Calculated properties

Mn5In3O12 (P1)
functional: r2SCAN+U
electrons per atom (filled shells, O 2p): 5.0
band centre from the Fermi level (filled shells, O 2p): -4.28 eV

CaSeO$_4$·2H$_2$O (C2/c)
functional: r2SCAN+rVV10
mean Bader basin volume (Ca): 11.6 Å³
mean Bader basin volume (H): 1.8 Å³
mean Bader basin volume (Se): 8.1 Å³
mean Bader basin volume (O): 16.9 Å³

InAlSe3 (C2/m), at 6 GPa
functional: rVV10
lowest optical phonon at the zone centre (negative if imaginary): 38.51 cm⁻¹

LiSnO(AsO$_4$) (C2/c)
functional: r2SCAN meta-GGA
field gradient Vzz (As): -1.99 ×10²¹ V/m²
field gradient's asymmetry (As): 0.95
quadrupole coupling size (As): 14.9 MHz
highest NQR line (As): 8.53 MHz

MoRe$_2$B$_4$ (Immm)
functional: PBEsol+DMFT
largest lasting moment of a d shell in the paramagnet: 0.106 μB
largest instantaneous moment of a d shell: 1.738 μB
mass enhancement of the quasiparticles: 1.035

Zr3Zn2Al (P4/mmm)
functional: r2SCAN meta-GGA
field gradient Vzz (Zn): -2.23 ×10²¹ V/m²
field gradient's asymmetry (Zn): 0.00
quadrupole coupling size (Zn): 6.59 MHz
highest NQR line (Zn): 1.98 MHz
field gradient Vzz (Al): -2.38 ×10²¹ V/m²
field gradient's asymmetry (Al): 0.00

Cs$_4$ZnGa$_2$SnTe$_8$ (P2)
functional: r2SCAN meta-GGA
formation energy: -0.84 eV per atom

FeZrTaO$_6$ (P4$_2$nm)
functional: r2SCAN+U
Curie Weiss temperature: -24 K

ZnF$_2$(110) [P4$_2$/mnm] deposited on Ge(110) [Fd$\bar{3}$m], coincidence cell 2
functional: r2SCAN+rVV10
work of separation: 1.09 J/m²
shortest distance across: 1.92 Å
interface dipole: 0.794 eV

delafossite YCuO$_2$(01$\bar{1}$5) surface (R$\bar{3}$m), outermost layer a half layer of YO$_2$, subsurface Cu, from the bulk band edges
functional: r2SCAN meta-GGA
surface ionization energy: 5.20 eV

KCaMoReO$_8$ (P2/c), temperature: 300
functional: HSE06 hybrid DFT
lattice thermal conductivity along c at 300 K by the Boltzmann equation in HSE06: 1.06 W/(m K)

CsKCa2Sb2 (P4mm)
functional: PET-OMat-S (machine-learned potential)
elastic constant C44: 4.73 GPa
Poisson's ratio (Hill average): 0.301
longitudinal speed of sound in a polycrystal: 2.954 km/s
transverse speed of sound in a polycrystal: 1.577 km/s
elastic Debye temperature: 150.8 K